At the HSE06 level, monoclinic NaNi(SO<sub>4</sub>)F·2H<sub>2</sub>O [P2<sub>1</sub>/m, No. 11] shows a calculated E<sub>g</sub> (direct) of 6.21 eV. According to HSE06, orthorhombic LiYHf<sub>2</sub>N<sub>4</sub> (lithium yttrium hafnium nitride) [Cmcm, No. 63] has a calculated E<sub>g</sub> (direct) of 1.46 eV, a bandgap calculated with spin–orbit coupling (SOC) of 1.03 eV and a calculated smallest same-k valence-to-conduction gap with SOC of 1.47 eV. According to r2SCANh, half-Heusler ScPtSb has a calculated E<sub>g</sub> (direct) of 1.54 eV, a bandgap calculated with spin–orbit coupling (SOC) of 0.95 eV, a density of 9.44 g cm⁻³ and a formation energy ΔE<sub>cp</sub> relative to the most competing phases of -296 meV atom⁻¹. According to HSE06, monoclinic K2 S6 Te1 Y2 [C2/m, No. 12] has a calculated E<sub>g</sub> (direct) of 3.10 eV, a bandgap calculated with spin–orbit coupling (SOC) of 2.86 eV and a calculated smallest same-k valence-to-conduction gap with SOC of 2.86 eV.